Crystal	Space group	Case	Method	Result
hexagonal KMo$_3$Se$_3$	P6$_3$/m	-	r2SCAN	minimum plasma energy over polarizations 0.04 eV; second-largest principal plasma energy ħω_p as a fraction of the largest 0.01; flat-surface solar absorptance 65 %; visible light transmittance of a film 200 nm thick 2 %; −ε$_1$/ε$_2$ at 555 nm 0.00; power reflection coefficient at 555 nm 38 %
tetragonal BaSnS	P4/nmm	-	r2SCAN+rVV10	minimum plasma energy over polarizations 1.78 eV; second-largest principal plasma energy ħω_p as a fraction of the largest 1; flat-surface solar absorptance 45 %; visible light transmittance of a film 10 nm thick 57 %; −ε$_1$/ε$_2$ at 633 nm 0.69; power reflection coefficient at 633 nm 57 %
tetragonal NaSrS	P4/nmm	-	r2SCAN	minimum plasma energy over polarizations 1.18 eV; second-largest principal plasma energy ħω_p as a fraction of the largest 1; flat-surface solar absorptance 67 %; visible light transmittance of a film 10 nm thick 64 %; −ε$_1$/ε$_2$ at 633 nm 0.00; power reflection coefficient at 633 nm 23 %
monoclinic CoTi$_4$Se$_8$	C2/m	wavelength: 633, thickness: 10	r2SCAN	minimum plasma energy over polarizations 1.12 eV; second-largest principal plasma energy ħω_p as a fraction of the largest 0.98; power reflection coefficient at 633 nm 37 %; −ε$_1$/ε$_2$ at 633 nm 0.00; CIELAB lightness 67; a* 0.00
orthorhombic Na$_3$SnBi$_2$	Pmma	-	r2SCAN+rVV10	minimum plasma energy over polarizations 2.79 eV; second-largest principal plasma energy ħω_p as a fraction of the largest 1; flat-surface solar absorptance 26 %; visible light transmittance of a film 10 nm thick 71 %; −ε$_1$/ε$_2$ at 1064 nm 5.54; power reflection coefficient at 1064 nm 85 %
1T-titanium(IV) selenide	P$\bar{3}$m1	-	r2SCAN+D4	minimum plasma energy over polarizations 0.53 eV; second-largest principal plasma energy ħω_p as a fraction of the largest 1; flat-surface solar absorptance 58 %; −ε$_1$/ε$_2$ at 633 nm 0.24; power reflection coefficient at 633 nm 49 %; reflectance difference between polarizations at 633 nm 33 points
rhombohedral Mg$_8$Ti$_2$CO$_9$	R$\bar{3}$m	-	r2SCAN	minimum plasma energy over polarizations 0.00 eV; second-largest principal plasma energy ħω_p as a fraction of the largest 1; flat-surface solar absorptance 70 %; visible light transmittance of a film 200 nm thick 6 %; −ε$_1$/ε$_2$ at 555 nm 0.00; power reflection coefficient at 555 nm 10 %
monoclinic Li$_3$BC$_2$	Cm	-	r2SCAN	minimum plasma energy over polarizations 2.30 eV; second-largest principal plasma energy ħω_p as a fraction of the largest 0.99; flat-surface solar absorptance 32 %; visible light transmittance of a film 10 nm thick 88 %; −ε$_1$/ε$_2$ at 633 nm 5.56; power reflection coefficient at 633 nm 68 %